{"compound": "NdAl2Ge2", "space_group": "No. 164", "method": "PBEsol, harmonic", "average force constant of the Ge atoms from DFT-PBEsol [N/m]": 135}